First-principles data

Formula; Symmetry; System; Functional; Remark; ΔEf [eV]
triclinic ordered Mn₂Ga₀.₅Al₀.₅; P1̄; neutral missing gallium atom, Ga-rich; r²SCAN; -; 1.83
tetragonal Sc₂ZrPd; P4/mmm; neutral scandium antisite on the zirconium site, 32-atom cell, from the pure elements; PBEsol; -; 0.11
tetragonal Ca₆LaTe₈; I4/mmm; neutral missing tellurium atom (6-fold site), 30-atom cell, from the pure elements; r²SCAN; -; 1.72
rhombohedral In₆AlP₆Sb; R3m; neutral antimony antisite on the phosphorus site (site 6 of 6), 42-atom cell, from the pure elements; r²SCAN; -; 0.64
tetragonal NbCoAl₅; P4/mmm; neutral cobalt antisite on the aluminum site (11-fold site), 28-atom cell, from the pure elements; r²SCAN; doubtful; 0.20
trigonal Hf₈C₃N₃S₂; P3̄m1; neutral missing carbon atom (site 1 of 2), 48-atom cell, from the pure elements; HSE06; doubtful: it includes the strain energy of another functional's geometry; 1.35
triclinic Na₄Li₃Ag₂Mg₃Te₈; P1; neutral missing sodium atom, Na-rich; r²SCAN; -; 2.24
monoclinic PdZn₃; C2/m; neutral missing zinc atom (site 3 of 3), 32-atom cell, Pd-rich; HSE06; doubtful: it includes the strain energy of another functional's geometry; 0.20
maldonite (Au₂Bi); -; neutral missing bismuth atom, Bi-rich; r2SCAN+rVV10; -; 0.89
tetragonal Rb₂ReFCl₅; I4mm; neutral missing fluorine atom, 36-atom cell, from the pure elements; SevenNet-0 (machine-learned potential); -; 3.13
monoclinic Ba₅In₂Bi₅; C2/m; neutral missing indium atom, In-rich; r2SCAN+rVV10; -; -0.30
rhombohedral Cd₃Zn₄Se₇; R3; neutral missing zinc atom (site 2 of 2), 42-atom cell, from the pure elements; AM05; doubtful: it includes the strain energy of another functional's geometry; 3.17
tetragonal La₂GeMoO₈; I4̄; neutral missing lanthanum atom (site 2 of 2), 24-atom cell, from the pure elements; LDA; doubtful: it includes the strain energy of another functional's geometry; 14.39
Y4GaN3; P63/mmc; neutral N interstitial, 48-atom cell, from the pure elements; r2SCAN+D3(BJ); -; -0.20
monoclinic ScSb₃S₆; P2₁/m; neutral missing scandium atom, Sc-rich; r2SCAN+rVV10; ends as Sb on Sc's site beside a vacancy of Sb; 6.70
orthorhombic Y₄PdS₂; Cmcm; neutral carbon interstitial, 28-atom cell, from the pure elements; PBEsol; doubtful: it relaxed to a cell whose proportions differ from the given one's by over 8%; 0.22
tetragonal PrCu₄Al₈; I4/mmm; neutral missing aluminum atom, site 8j at 0.28 0.5 0, Al-rich; r²SCAN; -; 0.73
anatase titanium(IV) oxide; -; neutral missing titanium atom, Ti-rich; r²SCAN; -; 13.39
hexagonal ordered W₀.₇₅Mo₀.₂₅S₂; P6̄m2; neutral missing molybdenum atom, Mo-rich; r2SCAN+rVV10; -; 7.37
rhombohedral Sc₈As₃Te₄S; R3̄m; neutral hydrogen interstitial, 32-atom cell, from the pure elements; vdW-DF3-opt2; doubtful: it includes the strain energy of another functional's geometry; 0.37
TiNb3C2N2; I4/mmm; neutral Nb vacancy (next to 4 C and 2 N), 32-atom cell, from the pure elements; PBEsol; -; 3.88
orthorhombic Zr₅C₄N; Immm; neutral missing zirconium atom (site 3 of 3), 30-atom cell, from the pure elements; OFR2; doubtful: it includes the strain energy of another functional's geometry; 7.59
tetragonal Sc₄Ir₃Ag; P4/mmm; neutral missing iridium atom (8-fold site), 32-atom cell, from the pure elements; PBEsol; -; 2.31
GaAlSb2; P-4m2; neutral Ga vacancy (site 2 of 2), 48-atom cell, from the pure elements; PBEsol; doubtful; 2.03